Q: What does r²SCAN with HSE06 band edges give for substitutional La on the Sr site (LaSr) in scheelite strontium tungstate in #88 (optimal growth conditions for forming the defect) (remark: further charges may be stable)?
A: The energy of defect formation with the Fermi level at the gap centre is -1.13 eV.

Q: What does r²SCAN with HSE06 band edges give for a vacancy on the Al sublattice (VAl) in tricalcium aluminate in #139 (optimal growth conditions for forming the defect)?
A: The energy of defect formation with the Fermi level at the gap centre is 0.49 eV.